Simulation summary

Calculations on Co4HfNbSi4 (No. 65) (uniaxial ε_[100] = +2.4%, ε⊥ = 0) with r²SCAN yield a mean distance to the nearest neighbour of 2.344 Å, a shortest distance from Si to its first shell of neighbours of 2.221 Å and a longest distance from Si to its first shell of neighbours of 2.340 Å.
With r²SCAN, we obtain for CrMo (No. 227) (with the lattice vectors of VMo) a mean distance to the nearest neighbour of 2.657 Å and a mean distance from the Cr site to its 8 nearest neighbours of 2.657 Å.
With r²SCAN, we obtain for the (100) face of Nb2RhCo2 (No. 127) (13.5 Å thick film) a mean distance to the nearest neighbour of 2.466 Å, a distance between the film's outermost nuclei of 12.04 Å and a shortest distance between two atoms of 2.382 Å.
With GGA-PBEsol, we obtain for MnPt3 (No. 194) (with the lattice vectors of MnFe3) a mean distance to the nearest neighbour of 2.379 Å and a mean distance from the Pt site to its 12 nearest neighbours of 2.423 Å.
Calculations on NaInAs (No. 12) (ε_biax = +1% in the (001) plane, all other strains zero) with GGA-PBEsol yield a mean distance to the nearest neighbour of 2.817 Å, a shortest distance from In to its first shell of neighbours of 2.715 Å and a longest distance from In to its first shell of neighbours of 2.884 Å.
With r²SCAN, we obtain for La2Ni2Sn (No. 71) (with the lattice vectors of La2Pd2Sn) a mean distance to the nearest neighbour of 2.800 Å and a mean distance from the Ni site to its 10 nearest neighbours of 3.094 Å.
Calculations on Ba2Au4ZnGaIn2 (No. 21) (ε_biax = +2% in the (001) plane, all other strains zero) with r²SCAN yield a mean distance to the nearest neighbour of 2.928 Å, a shortest distance from Ga to its first shell of neighbours of 2.758 Å and a longest distance from Ga to its first shell of neighbours of 2.758 Å.
With HSE, we obtain for Al4PAsSb2 (No. 160) (strained +1.2% in shear between [1-100] and [11-20]) a mean distance to the nearest neighbour of 2.493 Å, a shortest distance from Sb to its first shell of neighbours of 2.594 Å and a longest distance from Sb to its first shell of neighbours of 2.659 Å.
Calculations on HfTi3Mo2Pt2 (No. 107) (ε_biax = +2.4% in the (110) plane, all other strains zero) with r²SCAN yield a mean distance to the nearest neighbour of 2.775 Å, a shortest distance from Ti to its first shell of neighbours of 2.734 Å and a longest distance from Ti to its first shell of neighbours of 3.357 Å.
With HSE, we obtain for HgCd4SSe4 (R3m) (on the lattice of HgZn4SSe4) a mean distance to the nearest neighbour of 2.474 Å and a mean distance from the Cd site to its 4 nearest neighbours of 2.481 Å.
Calculations on the (110) surface of Pt3Sn4 (C2/m) (8.0 Å film) with r²SCAN yield a mean distance to the nearest neighbour of 2.664 Å, a distance between the film's outermost nuclei of 7.121 Å and a shortest distance between two atoms of 2.634 Å.
With r²SCAN, we obtain for FeAu5 (No. 65) (with the lattice vectors of PdAu5) a mean distance to the nearest neighbour of 2.830 Å and a mean distance from the Fe site to its 12 nearest neighbours of 2.863 Å.